Crystal & Space group & Case & Theory & Result \\
\hline
IrLaMgSi2 & I-4m2 & - & r2SCAN & EFG asymmetry parameter η at the La site 0.00; main component V_zz of the EFG tensor at Mg 0.31 ×10²¹ V/m²; EFG asymmetry parameter η at the Mg site 0.00 \\
Sc2NS & P63/mmc & spin-orbit: if heavy & r2SCAN & lowest principal value of ρ_e-ph at room temperature from r2SCAN with any correction for spin-orbit interaction 18.98 micro-ohm cm; ratio of worst-direction to best-direction resistivity in r2SCAN, after any SOC correction 8.44; Ziman resistivity ρ_e-ph at T = 77 K (r²SCAN plus SOC correction, if any) 1.35 micro-ohm cm; phonon-limited temperature coefficient of resistivity α (300 K) 0.450 % per K; Drude relaxation time at room temperature (r2SCAN, with any spin-orbit correction) 12.3 fs; r2SCAN plasma energy including any spin-orbit correction 3.85 eV \\
Ge8Pd3Pt3 & P2/m & P2/m order with 0% unlike pairs & PBEsol+DMFT & max. long-lived d moment (PM state) 0.018 μB; maximum instantaneous local moment of a d shell 0.781 μB; quasi-particle mass in units of the bare band mass 1.006 \\
O6RuY2 & P21/c & - & r2SCAN & dE_g/dP -13.3 meV/GPa; calculated band-gap deformation potential dE_g/d ln V 0.91 eV; calculated slope of the minimum direct gap vs. ln(V/V_0) 1.31 eV; d ln μ/d ln V of the magnetic moment μ 0.23; incompressibility K 68.3 GPa \\
Mg2P3Sr2 & C2/m & - & HSE06 + SOC & n_i(600 K) 2e+15 cm^-3; n_i(900 K) 1.3e+17 cm^-3 \\
As2Ni5Y & Immm & - & r2SCAN & d ln μ/d ln V of the magnetic moment μ 3.84 \\
W2FeB2 & P4/mbm & - & r2SCAN & ⟨V_Bader⟩(W) 12.9 Å3; ⟨V_Bader⟩(Fe) 9.8 Å3; ⟨V_Bader⟩(B) 8.5 Å3 \\
Cu2HfTe2S & C2/m & F on S's site & HSE06 & (+/0) defect level above the top of the valence band 0.38 eV; (+/0) defect level below the bottom of the conduction band 0.03 eV \\